ZrGa2 (Cmmm); r²SCAN; electron phonon coupling lambda: 0.31; three lowest branches share of lambda: 24 %; superconducting temperature: 0.00 K; superconducting temperature anisotropic: 0.00 K; Sommerfeld coefficient with phonon enhancement: 2.8 mJ/(K² mol of formula units); states of both spins at Fermi level: 0.30 per eV per atom
Rb2PaSb2S6 (C2/m); r²SCAN+rVV10 shifted to the HSE06 gap; refractive index at 589 nm (perpendicular to the ab plane): 2.35; refractive index at 589 nm (along a): 2.81; refractive index at 589 nm (along b): 2.84
BiFeF6 (R-3); r²SCAN+U; bulk over shear modulus: 0.83; longitudinal sound speed: 2.76 km/s; transverse sound speed: 1.88 km/s; mean sound speed: 2.05 km/s; Debye temperature: 246 K; minimum lattice thermal conductivity: 0.59 W/(m K)
tetragonal CuGaS2(110) on top of cubic BeSe(110); r²SCAN+rVV10 with dielectric-dependent hybrid r²SCAN band edges; valence offset (film less substrate): 0.71 eV
NiAl(110) coating on NiSi2(111) (fluorite type); r²SCAN+rVV10; work of separation: 2.61 J/m²; work of adhesion (at most twice the metal's surface energy): 2.61 J/m²; contact angle: 72 degrees; spacing: 1.81 Å
Ni3In2S2 (R-3m); r²SCAN; states at the Fermi level: 0.42 per eV per atom
two-layer Nb2Te6I; r²SCAN+rVV10; normal stiffness: 45.3 GPa/nm; shear stiffness: 15.2 GPa/nm; gap between the layers' outermost nuclei: 1.62 Å
MgSeO4 (magnesium selenate) (Cmcm); r²SCAN; highest polar longitudinal frequency: 993 cm-1
K(110) coating on ZrC(001) (rock salt type); r²SCAN+rVV10; work of separation: 0.64 J/m²; work of adhesion (at most twice the metal's surface energy): 0.26 J/m²; contact angle: 0 degrees; spacing: 2.95 Å
Sr2CaWO6 (I4/m), La on Sr's site, in the growth that favours it most; r²SCAN with HSE06 band edges (remark: further charges may be stable; The perfect crystal gains by a distortion that a defect or a carrier set off in another calculation, so it is probably unstable at 0 K, and these numbers are for the undistorted form); formation energy with Fermi level at valence band top (charge +1): -3.79 eV
GaGe2Te (P-3m1); r²SCAN; density: 5.23 g/cm³; energy above competing phases: 0 meV/atom; cohesive energy: 3.44 eV/atom
ScSb24As7S48 (Cm); r²SCAN+D4; density: 4.31 g/cm³; energy above competing phases: 21 meV/atom